Simulation summary

formula	symmetry	theory	result
trigonal Mg3SSe2	P3m1	DFT (r2SCAN)	volume of the unit cell (Z = 1) 149.6 Å³
trigonal Sc2InN3	P-3m1	PET-OMat-S (machine-learned potential)	volume of the unit cell (6 atoms) 72.14 Å³
hexagonal LaCaSi4	P6/mmm	DFT (r2SCAN)	volume of the unit cell 125.7 Å³; number of formula units Z 1; volume per atom 20.95 Å³
trigonal ordered In0.5Ga0.5N	P3m1	DFT (LDA)	conventional cell volume (4 atoms) 52.25 Å³; volume per atom 13.06 Å³
monoclinic ZnCd3SSeTe2	Pm	DFT-PBEsol	unit cell volume 228.8 Å³; number of atoms in the cell 8
rhombohedral KLiPt4Al8	R-3m	DFT (r2SCAN)	unit cell volume (hexagonal axes) 770.7 Å³; number of formula units Z 3; volume per atom 18.35 Å³
cubic Gd2CuSi	Fm-3m	DFT-PBE	cell volume 350.2 Å³; number of atoms in the cell 16
tetragonal GaAl4N5	I-4	DFT-PBEsol	volume of the conventional unit cell 213.1 Å³; number of formula units Z 2
monoclinic SiO2	Cc	non-SCC DFTB (tight binding)	unit cell volume 343.3 Å³; number of formula units Z 8; volume per atom 14.30 Å³
orthorhombic Ba3ScTi2O9	Cmcm	r2SCAN+U	cell volume V 841.2 Å³; number of atoms in the cell 60
rhombohedral CuNiSn4	R-3m	DFT (r2SCAN)	volume of the conventional unit cell (hexagonal axes, Z = 3) 378.8 Å³
Sc2Te3	Fddd	vdW-DF3-opt2	cell volume V (80 atoms) 2332 Å³; volume per atom 29.15 Å³